We ran r2SCAN+U on rhombohedral gadolinium nickelate [R-3c] and found that its number of 5d electrons per gadolinium atom in filled states is 1.2, its centre of gravity of the occupied Gd 5d states with respect to the Fermi energy is -3.58 eV, its number of 4f electrons per gadolinium atom in filled states is 7.1, its centre of gravity of the occupied Gd 4f states with respect to the Fermi energy is -3.45 eV, its number of 3d electrons per nickel atom in filled states is 8.0 and its centre of gravity of the occupied Ni 3d states with respect to the Fermi energy is -3.87 eV.
When PbB2Br8 [C2/c] is calculated with r2SCAN+rVV10, the number of 6s electrons per lead atom in filled states is 2.0, the band center ε_6s − E_VBM of occupied Pb states is -6.67 eV, the number of 6p electrons per lead atom in filled states is 1.3, the number of 2p electrons per boron atom in filled states is 2.2, the number of 4p electrons per bromine atom in filled states is 5.2 and the band center ε_4p − E_VBM of occupied Br states is -1.85 eV.
When triclinic C10H6CuN6O8 [P-1] is calculated with r2SCAN+rVV10, the number of 3d electrons per copper atom in filled states is 9.2, the band center ε_3d − E_VBM of occupied Cu states is -2.15 eV, the number of 2p electrons per carbon atom in filled states is 2.4, the band center ε_2p − E_VBM of occupied C states is -5.83 eV, the number of 2p electrons per oxygen atom in filled states is 4.5 and the band center ε_2p − E_VBM of occupied O states is -4.10 eV.
When orthorhombic Zn4LaBa [Imm2] is calculated with r²SCAN, the number of 3d electrons per zinc atom in filled states is 10 and the centre of gravity of the occupied Zn 3d states with respect to the Fermi energy is -7.23 eV.
We ran r²SCAN on AgMg(SO4)2 [P21/c] and found that its number of 4d electrons per silver atom in filled states is 9.4, its band center ε_4d − E_VBM of occupied Ag states is -2.76 eV, its number of 3p electrons per sulfur atom in filled states is 1.2, its band center ε_3p − E_VBM of occupied S states is -6.76 eV, its number of 2p electrons per oxygen atom in filled states is 4.9 and its band center ε_2p − E_VBM of occupied O states is -3.56 eV.
When CuMnSbO6 [P42nm] is calculated with r2SCAN+U, the number of 3d electrons per copper atom in filled states is 8.9, the band center ε_3d − E_VBM of occupied Cu states is -5.22 eV, the number of 3d electrons per manganese atom in filled states is 4.7, the band center ε_3d − E_VBM of occupied Mn states is -4.25 eV, the number of 5s electrons per antimony atom in filled states is 0.7 and the band center ε_5s − E_VBM of occupied Sb states is -8.45 eV.
When monoclinic Bi5Sc6Te [C2/m] is calculated with r2SCAN+rVV10, the number of 5s electrons per tellurium atom in filled states is 1.7, the centre of gravity of the occupied Te 5s states with respect to the Fermi energy is -12.59 eV, the number of 5p electrons per tellurium atom in filled states is 4.7 and the centre of gravity of the occupied Te 5p states with respect to the Fermi energy is -4.28 eV.
When trigonal Zn6NiZr2 [P-3m1] is calculated with r²SCAN, the number of 4d electrons per zirconium atom in filled states is 3.7, the centre of gravity of the occupied Zr 4d states with respect to the Fermi energy is -1.79 eV, the number of 3d electrons per nickel atom in filled states is 9.0, the centre of gravity of the occupied Ni 3d states with respect to the Fermi energy is -1.93 eV, the number of 3d electrons per zinc atom in filled states is 9.9 and the centre of gravity of the occupied Zn 3d states with respect to the Fermi energy is -7.48 eV.